Simulation summary

When trigonal Mo2FeRbO8 (#147) is calculated with r2SCAN meta-GGA, the conventional cell volume is 205.2 Å³, the number of formula units Z is 1 and the volume per atom is 17.10 Å³. We ran TM on ScGe (Cmcm) and found that its unit cell volume (8 atoms) is 149.4 Å³. We ran r2SCAN meta-GGA on rhombohedral AlGaO3 (#155) and found that its volume of the unit cell (hexagonal axes, 30 atoms) is 272.1 Å³. When PbCo(TeO3)2 (P21/c) is calculated with r²SCAN+U, the cell volume (Z = 2) is 297.2 Å³. When tetragonal SnZrSrPbO6 (#123) is calculated with MACE-MPA-0 (machine-learned potential), the conventional cell volume (Z = 2) is 287.8 Å³ and the volume per atom is 14.39 Å³. When tetragonal Pd5YSi (#123) is calculated with DFT (PBEsol), the volume of the conventional unit cell is 111.6 Å³, the number of atoms in the cell is 7 and the volume per atom is 15.95 Å³. We ran GFN1-xTB (tight binding) on hexagonal SiGe (#187) and found that its unit-cell volume is 183.9 Å³ and its number of atoms in the cell is 8. We ran r2SCAN meta-GGA on tetragonal Ti2O (#136) and found that its volume of the conventional unit cell is 73.35 Å³ and its number of formula units Z is 2.